In4CdAs4Se in R3m, No. 160 by r2SCAN+rVV10 -> lattice thermal conductivity along the a axis at 300 K from the Boltzmann transport equation with r2SCAN 10.82 W/mK, κph(300 K) parallel to b from the Peierls–Boltzmann equation at the r²SCAN level 10.82 W/mK, κL along c at 300 K (r2SCAN-BTE) 8.18 W/mK, Λ50 at 300 K (phonon BTE, r2SCAN) 178.6 nm, r2SCAN-BTE orientationally averaged lattice thermal conductivity at 300 K in the isotopically pure limit 10.01 W/mK, proportion of heat-carrying phonon scattering due to four-phonon interactions in an r2SCAN BTE calculation at 300 K 22.5 %
Pr4Na5Ge4O16F in I-4, No. 82 by DFT-r2SCAN -> lattice thermal conductivity along the a axis at 300 K from the Boltzmann transport equation with r2SCAN 1.04 W/mK, κph(300 K) parallel to b from the Peierls–Boltzmann equation at the r²SCAN level 1.04 W/mK, κL along c at 300 K (r2SCAN-BTE) 1.45 W/mK, Λ50 at 300 K (phonon BTE, r2SCAN) 10.7 nm, r2SCAN-BTE orientationally averaged lattice thermal conductivity at 300 K in the isotopically pure limit 1.18 W/mK, proportion of heat-carrying phonon scattering due to four-phonon interactions in an r2SCAN BTE calculation at 300 K 16.6 %
HgCu2SiTe2S2 in C2, No. 5 by r2SCAN+rVV10 -> lattice thermal conductivity along the a axis at 300 K from the Boltzmann transport equation with r2SCAN 1.32 W/mK, κph(300 K) parallel to b from the Peierls–Boltzmann equation at the r²SCAN level 1.54 W/mK, κL along c at 300 K (r2SCAN-BTE) 1.70 W/mK, Λ50 at 300 K (phonon BTE, r2SCAN) 64.2 nm, r2SCAN-BTE orientationally averaged lattice thermal conductivity at 300 K in the isotopically pure limit 1.48 W/mK, proportion of heat-carrying phonon scattering due to four-phonon interactions in an r2SCAN BTE calculation at 300 K 24.9 %
BeSr2Si2O7 in P-421m, No. 113 by DFT-r2SCAN -> lattice thermal conductivity along the a axis at 300 K from the Boltzmann transport equation with r2SCAN 5.00 W/mK, κph(300 K) parallel to b from the Peierls–Boltzmann equation at the r²SCAN level 5.00 W/mK, κL along c at 300 K (r2SCAN-BTE) 4.11 W/mK, Λ50 at 300 K (phonon BTE, r2SCAN) 43.8 nm, r2SCAN-BTE orientationally averaged lattice thermal conductivity at 300 K in the isotopically pure limit 4.76 W/mK, proportion of heat-carrying phonon scattering due to four-phonon interactions in an r2SCAN BTE calculation at 300 K 7.0 %
Mg2HgCdS4 in I-42m by DFT-r2SCAN -> lattice thermal conductivity along the a axis at 300 K from the Boltzmann transport equation with r2SCAN 4.84 W/mK, κph(300 K) parallel to b from the Peierls–Boltzmann equation at the r²SCAN level 4.84 W/mK, κL along c at 300 K (r2SCAN-BTE) 2.16 W/mK, Λ50 at 300 K (phonon BTE, r2SCAN) 17.0 nm, r2SCAN-BTE orientationally averaged lattice thermal conductivity at 300 K in the isotopically pure limit 4.01 W/mK, proportion of heat-carrying phonon scattering due to four-phonon interactions in an r2SCAN BTE calculation at 300 K 22.9 %
SrMg5Sb4 in P-3m1 by r2SCAN+rVV10 -> lattice thermal conductivity along the a axis at 300 K from the Boltzmann transport equation with r2SCAN 1.48 W/mK, κph(300 K) parallel to b from the Peierls–Boltzmann equation at the r²SCAN level 1.48 W/mK, κL along c at 300 K (r2SCAN-BTE) 1.63 W/mK, Λ50 at 300 K (phonon BTE, r2SCAN) 9.7 nm, r2SCAN-BTE orientationally averaged lattice thermal conductivity at 300 K in the isotopically pure limit 1.55 W/mK, proportion of heat-carrying phonon scattering due to four-phonon interactions in an r2SCAN BTE calculation at 300 K 14.0 %